Simulation summary

1. GeSiO4 (Cmmm): GGA-PBE cell volume 108.3 Å³, number of atoms in the cell 12
2. La4Se3 (R-3m): PET-OMat-S (machine-learned potential) conventional cell volume (hexagonal axes) 654.4 Å³, number of formula units Z 3, volume per atom 31.16 Å³
3. MgSc2Hf (P4/mmm, No. 123): PET-MAD-S 1.6 (machine-learned potential) cell volume (4 atoms) 94.72 Å³
4. HgIn31O48 (P-1, No. 2): r²SCAN volume of the conventional unit cell 1053 Å³, number of formula units Z 1